DFT results

crystal & space group & method & result \\
\hline
Y4P3Bi & Pm-3m & MS2 & unit-cell volume 198.3 Å³; number of formula units Z 1; volume per atom 24.79 Å³ \\
tetragonal IrRh$_{2}$Pt & I$\bar{4}$m2, No. 119 & MS0 & unit-cell volume 110.8 Å³; number of atoms in the cell 8 \\
V3CP & Cmcm & r2SCAN & unit-cell volume 223.8 Å³; number of atoms in the cell 20 \\
monoclinic Mo$_{2}$S$_{3}$Se & P2$_{1}$/m, No. 11 & optB88-vdW & unit-cell volume 232.2 Å³; number of atoms in the cell 12; volume per atom 19.35 Å³ \\
HfMoGaC & P-3m1 & PET-OMAD-S (machine-learned potential) & unit-cell volume (Z = 2) 115.0 Å³ \\
rhombohedral Ta$_{4}$W & R$\bar{3}$m, No. 166 & r2SCAN+rVV10 & unit-cell volume (hexagonal axes, 15 atoms) 260.9 Å³; volume per atom 17.39 Å³ \\
monoclinic Ag$_{2}$CO$_{3}$ & - & PBEsol & unit-cell volume 148.2 Å³; number of atoms in the cell 12; volume per atom 12.35 Å³ \\
hexagonal CoInO$_{3}$ & P6$_{3}$mc, No. 186 & r2SCAN+U & unit-cell volume 112.8 Å³; number of atoms in the cell 10 \\
K2Cu2CrTe4 & C2/m & PBEsol & unit-cell volume 469.2 Å³; number of formula units Z 2; volume per atom 26.06 Å³ \\
monoclinic Y$_{2}$Fe$_{14}$Ga$_{3}$C$_{2}$ & C2/m, No. 12 & r2SCAN & unit-cell volume 552.7 Å³; number of atoms in the cell 42; volume per atom 13.16 Å³ \\
tetragonal KBa$_{2}$GdO$_{4}$ & P$\bar{4}$2$_{1}$c, No. 114 & r2SCAN+rVV10 & unit-cell volume (Z = 2) 334.9 Å³ \\
fluorite-type NiSi$_{2}$ & - & PBEsol & unit-cell volume 156.5 Å³; number of formula units Z 4 \\
triclinic Ag$_{2}$GaBTe$_{3}$Se & P1, No. 1 & PET-OMAD-S+D3(BJ) (machine-learned potential) & unit-cell volume (Z = 1) 195.3 Å³ \\
orthorhombic Mg$_{3}$HfZr$_{2}$Ir$_{3}$Al$_{3}$ & Imm2, No. 44 & PET-OMAD-S (machine-learned potential) & unit-cell volume 393.4 Å³; number of atoms in the cell 24 \\
cubic CrRh$_{3}$ & Pm$\bar{3}$m, No. 221 & r2SCAN & unit-cell volume 54.45 Å³; number of formula units Z 1 \\
cubic Na$_{2}$AgScF$_{6}$ & Fm$\bar{3}$m, No. 225 & PET-MAD-S 1.6 (machine-learned potential) & unit-cell volume (40 atoms) 645.6 Å³; volume per atom 16.14 Å³ \\